r²SCAN gives wolframite-type GaNbO₄ (remark: without LO-TO splitting) a highest-frequency Γ mode without LO–TO splitting of 826 cm-1.